Simulation summary

When ordered W0.625Mo0.375 in R32, No. 155 is calculated with EAM (force field), the lowest Γ-point phonon frequency excluding acoustic modes (imaginary reported as negative) is 108.3 cm-1. We ran PET-OMAD-S (machine-learned potential) on ZrV2N3 in P-3m1, No. 164 and found that its lowest Γ-point phonon frequency excluding acoustic modes (imaginary reported as negative) is 137.2 cm-1. When ScGaN2 in P3m1 (at 5 GPa) is calculated with DFT-PBEsol, the lowest Γ-point phonon frequency excluding acoustic modes (imaginary reported as negative) is 146.5 cm-1, the orientation-averaged phonon thermal conductivity at 300 K is 47.09 W m⁻¹ K⁻¹, the κ_L (⊥ c, 300 K) is 52.26 W m⁻¹ K⁻¹, the κ_L,c(300 K) is 36.76 W m⁻¹ K⁻¹ and the directionally averaged lattice thermal conductivity at 300 K without isotope scattering is 48.44 W m⁻¹ K⁻¹. We ran DFT-PBEsol on TiAgAl2 in I-4m2, No. 119 and found that its lowest Γ-point phonon frequency excluding acoustic modes (imaginary reported as negative) is 156.4 cm-1, its phonon-limited in-plane resistivity ρ_ab at 300 K is 33.68 μΩ-cm, its ρ_c (phonon-limited, 300 K) is 22.75 μΩ-cm, its electron-phonon mass enhancement parameter λ is 0.504 and its mean free path l_e of conduction electrons at 300 K is 3.927 nm. When CuNiAl3 in P3m1 is calculated with DFT-PBEsol, the lowest Γ-point phonon frequency excluding acoustic modes (imaginary reported as negative) is 166.5 cm-1, the phonon-limited in-plane resistivity ρ_ab at 300 K is 4.514 μΩ-cm, the ρ_c (phonon-limited, 300 K) is 6.051 μΩ-cm, the electron-phonon mass enhancement parameter λ is 0.147 and the mean free path l_e of conduction electrons at 300 K is 30.43 nm. When SrSn2P2 in P-3m1, No. 164 is calculated with DFT-PBEsol, the lowest Γ-point phonon frequency excluding acoustic modes (imaginary reported as negative) is 37.76 cm-1. When HfWNb2N4 in P-6m2, No. 187 is calculated with DFT-PBEsol, the lowest Γ-point phonon frequency excluding acoustic modes (imaginary reported as negative) is 78.21 cm-1, the phonon-limited in-plane resistivity ρ_ab at 300 K is 30.47 μΩ-cm, the ρ_c (phonon-limited, 300 K) is 142.4 μΩ-cm, the electron-phonon mass enhancement parameter λ is 0.548 and the mean free path l_e of conduction electrons at 300 K is 3.993 nm. We ran DFT-PBEsol on Cd2ZnGe in F-43m, No. 216 and found that its lowest Γ-point phonon frequency excluding acoustic modes (imaginary reported as negative) is 61.47 cm-1. We ran SevenNet-0 (machine-learned potential) on Ir3Ni3Cd8 in C2/m, No. 12 and found that its lowest Γ-point phonon frequency excluding acoustic modes (imaginary reported as negative) is 22.46 cm-1. When GaAlPSb in Pmm2 is calculated with PET-OMat-S (machine-learned potential), the lowest Γ-point phonon frequency excluding acoustic modes (imaginary reported as negative) is 75.94 cm-1. When TiPtCoAl in P4mm is calculated with PET-OMat-S (machine-learned potential), the lowest Γ-point phonon frequency excluding acoustic modes (imaginary reported as negative) is 115.1 cm-1. We ran DFT (LDA) on Al2O2Se in I4/mmm, No. 139 and found that its lowest Γ-point phonon frequency excluding acoustic modes (imaginary reported as negative) is -92.73 cm-1. When ZrNb2CN2 in I4/mmm, No. 139 is calculated with PET-MAD-S 1.6 (machine-learned potential), the lowest Γ-point phonon frequency excluding acoustic modes (imaginary reported as negative) is 133.7 cm-1. When Ni3Ti2S2 in R-3m, No. 166 is calculated with DFT (r2SCAN), the lowest Γ-point phonon frequency excluding acoustic modes (imaginary reported as negative) is -98.20 cm-1. When hcp Os is calculated with DFT-PBE, the lowest Γ-point phonon frequency excluding acoustic modes (imaginary reported as negative) is 165.8 cm-1. We ran PET-OMAD-S (machine-learned potential) on AuCu3-type YSn3 and found that its lowest Γ-point phonon frequency excluding acoustic modes (imaginary reported as negative) is 72.05 cm-1.